Simulation summary

When Al4Rh5Hf (No. 123) is calculated with r²SCAN, the states at the Fermi level per eV per atom of its element (Hf 5d) is 0.60, the states at the Fermi level per eV per atom of its element (Rh 4d) is 0.23 and the states at the Fermi level per eV per atom of its element (Al 3p) is 0.097.
We ran r²SCAN on AgCu2Pd4 (No. 166) and found that its states at the Fermi level per eV per atom of its element (Pd 4d) is 0.98, its states at the Fermi level per eV per atom of its element (Cu 3d) is 0.25 and its states at the Fermi level per eV per atom of its element (Ag 4d) is 0.037.
When AlAg2SrS4 (No. 23) is calculated with r²SCAN, the states at the Fermi level per eV per atom of its element (Ag 4d) is 0.36, the states at the Fermi level per eV per atom of its element (Sr 4d) is 0.044, the states at the Fermi level per eV per atom of its element (Al 3p) is 0.035 and the states at the Fermi level per eV per atom of its element (S 3p) is 0.48.
When Pd9La2Sr (No. 166) is calculated with r²SCAN, the states at the Fermi level per eV per atom of its element (Sr 4d) is 0.22, the states at the Fermi level per eV per atom of its element (La 5d) is 0.36, the states at the Fermi level per eV per atom of its element (La 4f) is 0.028 and the states at the Fermi level per eV per atom of its element (Pd 4d) is 0.26.
We ran r²SCAN on Al6Ta10B (No. 162) and found that its states at the Fermi level per eV per atom of its element (Ta 5d) is 0.84, its states at the Fermi level per eV per atom of its element (Al 3p) is 0.16 and its states at the Fermi level per eV per atom of its element (B 2p) is 0.079.
We ran r²SCAN on AlGa4Fe (No. 140) and found that its states at the Fermi level per eV per atom of its element (Fe 3d) is 0.71, its states at the Fermi level per eV per atom of its element (Ga 4s) is 0.055, its states at the Fermi level per eV per atom of its element (Ga 4p) is 0.22 and its states at the Fermi level per eV per atom of its element (Al 3p) is 0.083.
When CaCo(PO4)2 (C2/m) is calculated with r²SCAN+U, the states at the Fermi level per eV per atom of its element (Ca 3d) is 0.022, the states at the Fermi level per eV per atom of its element (Co 3d) is 0.24, the states at the Fermi level per eV per atom of its element (P 3p) is 0.006 and the states at the Fermi level per eV per atom of its element (O 2p) is 0.34.
We ran r²SCAN on Cu4Rh2Ca (No. 139) and found that its states at the Fermi level per eV per atom of its element (Ca 3d) is 0.30, its states at the Fermi level per eV per atom of its element (Rh 4d) is 0.91 and its states at the Fermi level per eV per atom of its element (Cu 3d) is 0.15.
We ran r²SCAN on RhIrIn4 (P4/mmm) and found that its states at the Fermi level per eV per atom of its element (Rh 4d) is 0.55, its states at the Fermi level per eV per atom of its element (Ir 5d) is 0.58, its states at the Fermi level per eV per atom of its element (In 5s) is 0.034 and its states at the Fermi level per eV per atom of its element (In 5p) is 0.32.
We ran r²SCAN on SnHf2La (No. 63) and found that its states at the Fermi level per eV per atom of its element (La 5d) is 0.72, its states at the Fermi level per eV per atom of its element (La 4f) is 0.056, its states at the Fermi level per eV per atom of its element (Hf 5d) is 0.47, its states at the Fermi level per eV per atom of its element (Sn 5s) is 0.009 and its states at the Fermi level per eV per atom of its element (Sn 5p) is 0.29.
When AlBe4Fe (No. 216) is calculated with r²SCAN, the states at the Fermi level per eV per atom of its element (Fe 3d) is 0.92 and the states at the Fermi level per eV per atom of its element (Al 3p) is 0.12.
When AlGaNi2Mg4 (No. 187) is calculated with r²SCAN, the states at the Fermi level per eV per atom of its element (Ni 3d) is 0.29, the states at the Fermi level per eV per atom of its element (Ga 4s) is 0.044, the states at the Fermi level per eV per atom of its element (Ga 4p) is 0.57 and the states at the Fermi level per eV per atom of its element (Al 3p) is 0.60.